DFT results

Compound	Space group	Case	Theory	Remark	Result
NaMn2CrF8	Cmmm	-	r2SCAN + SOC	-	spin magnetization 0.99 T
BaSrY4O8	F-43m	-	HSE06	-	ΔHf -3.43 eV per atom
Hf2ON2	P1	-	HSE06	-	theoretical minimum vertical gap between the valence and conduction bands 3.17 eV; theoretical electronic band gap Eg with SOC included 3.13 eV; theoretical lowest direct energy gap with spin–orbit effects 3.17 eV
AgSbSn	Pmc21	-	HSE06	doubtful: it includes the strain energy of another functional's geometry	ΔHf 0.10 eV per atom
Mg2IrAg2	I4/mmm	-	r2SCAN	-	Bader volume averaged over Mg sites 5.4 Å^3; Bader volume averaged over Ir sites 28.3 Å^3; Bader volume averaged over Ag sites 21.6 Å^3
Ba5Se4S	Immm	Fe_Ba center, 4i position, fractional coordinates 0, 0, 0.4	r2SCAN+rVV10 with HSE06 band edges	-	ZPL position for electron capture by a center of charge +1 1.94 eV; Franck–Condon shift for electron capture at charge +1 1.07 eV; PL peak position for radiative electron capture by the +1 charge state 0.87 eV; emission FWHM at 300 K for electron capture in charge state +1 0.56 eV
SiAsSe3	R-3	neutral Si vacancy, Si-rich	r2SCAN+rVV10	-	unrelaxed defect formation energy 4.32 eV; change in total magnetic moment 0.0 μ_B
Ca2Ni6GeC	R-3m	-	r2SCAN	metallic, and in good metals electrons carry most of the heat	bulk-to-shear modulus ratio 2.34; longitudinal wave velocity 5.79 km s⁻¹; vt 3.02 km s⁻¹; average sound velocity 3.38 km s⁻¹; Debye temperature θD 419 K; amorphous limit of the lattice thermal conductivity 1.1 W/m·K
Mg2HfTa3N6	C2/m	-	r2SCAN	-	unscreened Drude plasma energy 3.84 eV; minimum unscreened plasma energy over polarizations 2.68 eV; lowest plasmon energy ħω_pl 22.90 eV; localised surface plasmon Q factor (−ε1/ε2) for 633 nm light 0.37; solar-weighted absorptance of an optically thick sample 49 %
BiCuO2	P21/m	Ni on Cu's site	r2SCAN+rVV10 with HSE06 band edges	-	zero-phonon line for hole capture in charge state 0 0.92 eV; lattice reorganization energy λ (h⁺ capture, initial q = 0) 0.47 eV; mean phonon energy ħω for hole capture at q = 0 25 meV; lower bound to the Huang-Rhys S factor for hole capture at a centre in charge state 0 18.7; classical NMP hole-capture barrier (initial charge state 0) 0.11 eV; emission peak energy for radiative hole capture in charge state 0 0.45 eV
BaAgInSe3	P21/m	-	r2SCAN+rVV10	-	principal EFG component Vzz at the In site -7.30 ×10²¹ V/m²; asymmetry parameter η of the In EFG tensor 0.33; magnitude of e²qQ/h at the In site 136 MHz; highest zero-field quadrupole resonance frequency of the In nuclei 22.5 MHz
Nb5Mo4Fe	P4/mmm	(101)-oriented surface, 9.3-Å-thick slab	PBEsol	-	net magnetic moment μ 0.01 μ_B/atom
hexagonal La2Ni7	-	-	r2SCAN	-	real part ε1 of the complex permittivity for 633 nm light -2.8; optical dielectric constant (imaginary part, 633 nm) 27
2H-AgNiO2	P63/mmc	-	r2SCAN+U	-	unscreened Drude plasma energy 3.08 eV; minimum unscreened plasma energy over polarizations 2.36 eV; lowest plasmon energy ħω_pl 7.61 eV; solar-weighted absorptance of an optically thick sample 64 %; visible light transmission (VLT) through a 10 nm film 68 %; spectral width of the indefinite-permittivity range 0.24 eV
LaNiCuGa5	Imm2	-	r2SCAN	-	C_abs/V of a small sphere in water (400–700 nm) 12 μm²/μm³; C_abs/V of a small sphere in water (700–1350 nm) 4.3 μm²/μm³
ε-FeO(OH)	-	-	r2SCAN+U	-	44 component of the elastic stiffness tensor in Voigt notation 116 GPa; 55 component of the elastic stiffness tensor in Voigt notation 77.8 GPa; 66 component of the elastic stiffness tensor in Voigt notation 81.6 GPa
TiPt5Ga	P4/mmm	-	PBEsol + SOC	-	superconducting critical temperature Tc at μ* = 0.10 0.00 K; superconducting critical temperature Tc at μ* = 0.16 0.00 K
BaBiO2Cl	Cmcm	-	r2SCAN	-	bulk modulus 42 GPa
Zr6CrAs2	P-62m	-	r2SCAN	-	ΔHf -0.64 eV per atom
Fr2SrTa2O7	I4/mmm	-	r2SCAN	-	me* 0.48 m₀
HfTiS4	C2/m	-	r2SCAN and r2SCAN+rVV10	-	ε(0) 204.0
Ag2BeSnSe4	I-42m	Al_Sn center, under the most favorable growth conditions for the defect	r2SCAN+rVV10 with HSE06 band edges	further charges may be stable	formation energy in the -1 charge state with the Fermi level at the valence band maximum 0.61 eV
Cs3BiTe3	P213	(201) surface	r2SCAN+rVV10	-	surface energy σ 0.26 J m-2
Mg2CuAu	Fm-3m	-	r2SCAN	-	electronic density of states N(EF) with SO coupling 0.27 per eV per atom
TlNdMo2O8	P4/nnc	-	HSE06	4f levels left out	theoretical minimum vertical gap between the valence and conduction bands 4.62 eV; theoretical electronic band gap Eg with SOC included 4.55 eV; theoretical lowest direct energy gap with spin–orbit effects 4.57 eV
K4Er3ScO8	R-3m	Cr_Sc center	r2SCAN with HSE06 band edges	4f levels left out	acceptor ionization energy (0/1−) 4.46 eV; E_CBM - E(0/1−) 1.04 eV; E(1−/2−) - E_VBM 5.49 eV
LaAl3Br12	P3121	-	r2SCAN+rVV10	-	shear modulus μ 4.7 GPa; Young's modulus E 12.1 GPa; ν 0.29; density ρ 3.46 g cm⁻³; bulk modulus 9.4 GPa; AU 0.32
Sr2La3Ti2V2N10	I4/mmm	double counting: fixed, bands: pbesol, kelvin: 600	PBEsol+DMFT at 600 K with a fixed double counting	-	magnetic-ion contribution to the states at the poorer edge of the DMFT gap (0 if there is no gap or a wide band sets it) 0.00 %
AgTi4(PO4)6	P-1	(001) surface, ending in Ti (out of TiO2) over 2 O (out of TiO2) and O, from the bulk band edges	HSE06	-	E_vac − E_VBM 9.38 eV
SrAg2PuCl8	P-1	-	r2SCAN+U	-	distance to the convex hull 43 meV/atom; density ρ 4.02 g cm⁻³
Sr2ScTaO6	P21/c	F_O center, Wyckoff position 4e (0.2, 0.01, 0.26), at the chemical potential limit most favorable to the defect	r2SCAN with HSE06 band edges	further charges may be stable	formation energy ΔEf with the Fermi level at the center of the bandgap -0.86 eV
HfAuAl	F-43m	-	r2SCAN	-	electron Fröhlich parameter αe 0.141; electron polaron binding energy 3.3 meV; polaronic electron mass 0.41 m₀; averaged LO-phonon energy ELO 23 meV